DFT results

Formula	Symmetry	Functional	Electronic DOS at the Fermi energy [per eV per atom]
La2Pt6AlGe	C2/m	r2SCAN	0.32
Sc6TiIn5	Cmmm	r2SCAN	0.56
MgRhCu2	I-4m2	r2SCAN	0.41
Pd4SnGe3	Pm	r2SCAN	0.27
Mg3Ir2PdIn3	P-62m	r2SCAN	0.36
Ta2WRh	P4/mmm	r2SCAN	0.67
La3NiAl2O9	P321	r2SCAN+U	0.018
Y2AuB2	Cmmm	r2SCAN	0.63
Y2InBi	Cmcm	r2SCAN+rVV10	0.48
DyCo2B2	I4/mmm	r2SCAN	0.28
NbV3W2	Cmmm	r2SCAN	1.20
La4PtGa	P21/m	r2SCAN	0.95
Y3Ag2In4	C2/m	r2SCAN	0.50
ZrTiSe4	P2/m	r2SCAN+rVV10	0.026
Sr2Ni4GeP3	P-4m2	r2SCAN	0.57
Th2Zn17-type Sm2Fe15Al2	R-3m	r2SCAN	0.68
Zr3NiCu2	Cmmm	r2SCAN	0.85
Hf5Co2	C2/c	r2SCAN	0.75
LaMg3Ir	P21/m	r2SCAN	0.50
Nb8C2N	C2/m	r2SCAN	0.50
D022 TaPd3	I4/mmm	r2SCAN	0.33
ScRh2Ge2	I4/mmm	r2SCAN	0.48
Sr3FeTc2O9	P-3m1	r2SCAN+U	0.26
Y3MgPd3	Cmcm	r2SCAN	0.66